| Formula | Symmetry | Functional | Remark | κph,a (300 K, r2SCAN+U BTE) [W/m·K] | κ_lat,b (300 K, BTE, r²SCAN+U) [W/m·K] | c-axis lattice thermal conductivity at 300 K from the Boltzmann transport equation with r2SCAN+U [W/m·K] | Maximum directional κL at 300 K from the r2SCAN+U phonon Boltzmann transport equation [W/m·K] | Average κL at 300 K without isotope scattering (r2SCAN+U, phonon BTE) [W/m·K] |
|---|---|---|---|---|---|---|---|---|
| LiNiMnO4 | Imma | r2SCAN+U | without scattering by spins | 20.89 | 23.68 | 16.45 | 23.68 | 20.78 |
| orthorhombic vanadium monoxide (VO) | Pmmn, #59 | r2SCAN+U | without scattering by spins | 73.61 | 62.34 | 55.59 | 73.61 | 63.89 |
| monoclinic Ni₂Co(PO₄)₂ | P2₁, #4 | r2SCAN+U | without scattering by spins | 5.13 | 7.79 | 5.04 | 7.79 | 6.00 |